DFT results

tetragonal bismuth oxide iodide, gap: HSE06, wavelength: 248, period: 100, width: 30, height: 150
functional: Meep, on r2SCAN with the gap of HSE06
wire-grid polarizer extinction ratio at 248 nm: 45.9 dB
248 nm transmittance as a wire-grid polarizer: 32 %

rhombohedral Sc7NCl12 (R-3, No. 148)
functional: Meep, on r2SCAN
wire-grid polarizer extinction ratio at 248 nm: 3.3 dB
248 nm transmittance as a wire-grid polarizer: 87 %

orthorhombic Bi14O14(TeO3)4Te3 (Fmm2, No. 42)
functional: Meep, on r2SCAN+rVV10 with the gap of HSE06
wire-grid polarizer extinction ratio at 248 nm: 41.8 dB
248 nm transmittance as a wire-grid polarizer: 43 %

tetragonal diiron boride (I4/mcm, No. 140), gap: HSE06, wavelength: 248, period: 100, width: 30, height: 150
functional: an index that was given by hand
remark: with an index that was given by hand
wire-grid polarizer extinction ratio at 248 nm: 25.6 dB
248 nm transmittance as a wire-grid polarizer: 47 %
real part of the film's complex refractive index at 248 nm: 1.69
film extinction coefficient at 248 nm: 2.42